Q: What does r²SCAN give for Ni$_4$Co$_4$Fe in I4/mmm, tetragonal?
A: The reflectance (450 nm) is 63 %, the reflectance (550 nm) is 63 %, the reflectance (633 nm) is 65 % and the reflectance (650 nm) is 66 %.

Task: estimate the GGA-PBEsol result for Ba2GaO3Cl in P4/nmm.
Answer: lowest optical phonon at the zone centre (negative if imaginary) 41.06 cm⁻¹, mean electronic relative permittivity 4.324, long-wavelength refractive index (mean over directions) 2.079 and birefringence (extraordinary less ordinary index) -0.079

Task: estimate the r²SCAN result for AlCaSr$_2$ in P4/mmm, tetragonal.
Answer: permittivity at 633 nm (ε1) -7.6 and permittivity at 633 nm (ε2) 5.3

Task: estimate the r²SCAN+rVV10 result for InAg$_2$Te$_3$ in Cc, monoclinic.
Answer: shear modulus 8.2 GPa, Young's modulus 23.1 GPa, Poisson ratio 0.42, density 6.11 g/cm³, hydrostatic bulk modulus 46.3 GPa and universal anisotropy index 1.6

Q: What does r²SCAN give for Ga$_2$NiMg$_8$ in C2/m, monoclinic?
A: The energy of formation is -0.09 eV per atom.

Task: estimate the HSE result for CsAgC2 in P42/mmc.
Answer: theoretical band gap 3.46 eV

Task: estimate the r²SCAN result for Al$_4$Ga$_2$PdLa in P4/mmm, tetragonal.
Answer: energy of formation -0.67 eV per atom

Q: What does r²SCAN give for InCo$_2$Np$_2$ in P4/mbm, tetragonal?
A: The field gradient Vzz (Co) is 5.28 ×10²¹ V/m², the field gradient's asymmetry (Co) is 0.46, the quadrupole coupling size (Co) is 53.6 MHz, the highest NQR line (Co) is 11.2 MHz, the field gradient Vzz (In) is 8.16 ×10²¹ V/m² and the field gradient's asymmetry (In) is 0.00.

Q: What does r²SCAN+rVV10 with HSE06 band edges give for a Mg vacancy in ordered Mg$_{0.25}$Cd$_{0.75}$Te in I-42m, tetragonal (in the growth limit that most favours this defect) (remark: further charges may be stable)?
A: The formation energy with Fermi level at valence band top (charge +3) is 1.68 eV, the formation energy with Fermi level at valence band top (charge +2) is 1.58 eV, the formation energy with Fermi level at valence band top (charge 0) is 1.95 eV, the formation energy with Fermi level at valence band top (charge -1) is 2.33 eV and the formation energy with Fermi level at valence band top (charge -2) is 3.22 eV.

Q: What does r²SCAN+rVV10 with HSE06 band edges give for interstitial H in 2H-InAs (in the growth limit that most favours this defect)?
A: The formation energy with Fermi level in mid gap is 1.54 eV.

Task: estimate the r²SCAN+rVV10 result for hexagonal YCuO$_2$ (11-20) deposited on tetragonal BaHfN$_2$ (001).
Answer: work of separation 1.50 J/m², shortest distance across 1.91 Å and interface dipole 1.36 eV

Task: estimate the r²SCAN result for an InMnNi$_2$(111) slab in Fm-3m, cubic (outermost layer a half-occupied layer of Mn, subsurface Ni).
Answer: outer atoms move out from slab middle (Mn) -0.19 Å

Task: estimate the HSE result for InGa4P3Sb2 in R3m (on the lattice of InGa4As3Sb2).
Answer: theoretical band gap 0.00 eV

Task: estimate the r²SCAN result for ordered Li$_2$Sn$_{0.5}$Ge$_{0.5}$O$_3$ in C2, monoclinic.
Answer: electron density of states mass 0.48 m_e, effective density of conduction states at 300 K 8.4e+18 per cm³, distance to the next conduction band 2.83 eV, hole mass 2.5 m_e, hole density of states mass 5.3 m_e and effective density of valence states at 300 K 3.1e+20 per cm³

Q: What does r²SCAN+rVV10 and r²SCAN give for SnAg$_2$BaTeSe$_3$ in P1, triclinic (remark: signs depend on the cell's orientation)?
A: The piezoelectric stress coefficient (e31) is -0.02 C/m², the piezoelectric stress coefficient (e32) is -0.21 C/m², the piezoelectric stress coefficient (e33) is -0.03 C/m², the piezoelectric stress coefficient (e34) is -0.16 C/m², the piezoelectric stress coefficient (e35) is 0.07 C/m² and the piezoelectric stress coefficient (e36) is -0.13 C/m².

Task: estimate the r²SCAN+rVV10 result for Cs2AgLuCl6 in Fm-3m.
Answer: energy of formation -2.22 eV per atom

Task: estimate the r²SCAN+rVV10 with HSE06 band edges result for F-site S in L-SbOF in Pnma, orthorhombic (remark: further charges may be stable).
Answer: transition level below conduction band (+3/+1) 3.71 eV, transition level above valence band (0/-1) 1.28 eV and transition level below conduction band (0/-1) 2.91 eV

Task: estimate the r²SCAN result for CaLiAs in Pnma, orthorhombic (300 K).
Answer: cubic forces at classical thermal displacements percent of harmonic 17, four phonon percent of heat carrying phonons scattering 10 and tunnelling percent of conductivity 3

Q: What does r²SCAN+U give for infinite-layer NiLaO$_2$?
A: The sunlight absorbed by an opaque piece is 78 %, the daylight through a 10 nm film is 77 %, the width of hyperbolic range is 0.00 eV and the mean interband ε2 from 800 to 2500 nm is 4.5.

Task: estimate the r²SCAN+rVV10 result for SrAg2GeTe4 in I222.
Answer: resistivity times mean free path along worst axis 341 ×10⁻¹⁶ Ω m²

Task: estimate the r²SCAN+rVV10 result for Ac6CrSi2S14 in P1.
Answer: energy above hull 0.0 meV/atom, cohesive energy 5.48 eV/atom, density 5.54 g/cm³ and formation energy with spin-orbit coupling -2.021 eV/atom

Task: estimate the r²SCAN+U result for MnAg$_3$O$_4$ in C2/c, monoclinic.
Answer: shear modulus 12.3 GPa, Young's modulus 35.0 GPa, Poisson ratio 0.42, density 6.44 g/cm³, hydrostatic bulk modulus 68.5 GPa and universal anisotropy index 1.6

Task: estimate the r²SCAN+rVV10 result for OsAgNaBr$_6$ in P-31c, trigonal.
Answer: volume 26.9 Å³ per atom

Q: What does r²SCAN with HSE06 band edges give for a Ge vacancy in CdCu$_2$GeSe$_2$S$_2$ in Fmm2, orthorhombic?
A: The transition level above valence band (+2/+1) is 0.44 eV and the transition level below conduction band (+2/+1) is 0.78 eV.